We ran PBEsol on Ga2SSe2 (space group I41md) and found that its one-third of the trace of the high-frequency dielectric tensor is 5.809, its long-wavelength index of refraction (isotropic average) is 2.410 and its double refraction (n$_e$ − n$_o$) is -0.075.
We ran PBEsol on hexagonal Al$_2$AuCuO$_4$ (space group P$\bar{6}$m2, #187) (superlattice with 1/1 periodicity) and found that its one-third of the trace of the high-frequency dielectric tensor is 7.295, its direction-averaged lattice contribution to the thermal conductivity at 300 K is 34.47 W m-1 K-1, its in-plane (⊥ c) lattice thermal conductivity at 300 K is 40.09 W m-1 K-1, its phonon thermal conductivity along the c-axis at 300 K is 23.21 W m-1 K-1, its average κ$_L$ at 300 K (isotopically pure) is 34.68 W m-1 K-1 and its long-wavelength index of refraction (isotropic average) is 2.701.
We ran r2SCAN+D3(BJ) on tetragonal MgK$_2$GeSe$_4$ (space group I$\bar{4}$2m, #121) (under biaxial strain of +3.6% in the (110) plane) and found that its one-third of the trace of the high-frequency dielectric tensor is 4.571 and its long-wavelength index of refraction (isotropic average) is 2.138.
We ran PBEsol on rhombohedral Ga$_3$BP$_4$ (space group R3m, #160) (+2% uniaxial strain parallel to [0001]) (remark: doubtful) and found that its one-third of the trace of the high-frequency dielectric tensor is 10.83 and its long-wavelength index of refraction (isotropic average) is 3.292.
We ran r²SCAN on monoclinic SnAuAgO$_2$ (space group C2/c, #15) (remark: doubtful) and found that its one-third of the trace of the high-frequency dielectric tensor is 8.213 and its long-wavelength index of refraction (isotropic average) is 2.866.
We ran r²SCAN on monoclinic TlNaSeS$_2$ (space group Cc, #9) and found that its one-third of the trace of the high-frequency dielectric tensor is 6.610 and its long-wavelength index of refraction (isotropic average) is 2.571.
When Na2CdSnS4 (space group I-4) is calculated with PBEsol, the one-third of the trace of the high-frequency dielectric tensor is 4.628, the long-wavelength index of refraction (isotropic average) is 2.151 and the double refraction (n$_e$ − n$_o$) is 0.042.
When trigonal AcLi$_2$NaP$_2$ (space group P$\bar{3}$m1, #164) (under biaxial strain of -1.5% in the (0001) plane) is calculated with PBEsol (remark: doubtful), the one-third of the trace of the high-frequency dielectric tensor is 10.56 and the long-wavelength index of refraction (isotropic average) is 3.249.
We ran PBEsol on K2Mg2PSb (space group P4mm) (remark: doubtful) and found that its one-third of the trace of the high-frequency dielectric tensor is 7.059 and its long-wavelength index of refraction (isotropic average) is 2.657.
When monoclinic Ac$_4$N$_2$O$_3$ (space group C2/m, #12) is calculated with PBEsol, the one-third of the trace of the high-frequency dielectric tensor is 5.795 and the long-wavelength index of refraction (isotropic average) is 2.407.
We ran PBEsol on NaCd2InSe3S (space group Cm) (remark: doubtful) and found that its one-third of the trace of the high-frequency dielectric tensor is 6.340 and its long-wavelength index of refraction (isotropic average) is 2.518.
When CuAl2Se3I (space group Cm) (at 4 GPa) is calculated with r2SCAN+D3(BJ), the one-third of the trace of the high-frequency dielectric tensor is 6.037 and the long-wavelength index of refraction (isotropic average) is 2.457.